DFT results

monoclinic FrCs2K3Br6 (C2/m); PBEsol; volume of the conventional unit cell: 982.7 Å³; number of atoms in the cell: 24
cubic RbPtP (P213); r2SCAN; volume of the conventional unit cell: 283.2 Å³; number of formula units Z: 4; volume per atom: 23.60 Å³
tetragonal Ti2Ir2SnTe (I-42d); r2SCAN; volume of the conventional unit cell (24 atoms): 464.9 Å³; volume per atom: 19.37 Å³
orthorhombic TaS2F (Imma); mBEEF; volume of the conventional unit cell: 367.6 Å³; number of atoms in the cell: 16; volume per atom: 22.97 Å³